Calculated properties

crystal, symmetry, functional, result
LaMoO4, No. 14, DFT (r2SCAN), energy of formation -2.81 eV per atom
CuPt-ordered InGaP2, -, DFT (r2SCAN), powder d 51.4 pm/V; largest d with pump and harmonic polarised alike 98.5 pm/V; Miller ratio 0.078 pm/V